Calculated properties

Compound, Space group, Method, net magnetic moment μ [μB per atom]
CsZnScSeS₂, "Cmc2₁, #36", HSE06 hybrid DFT, 0.00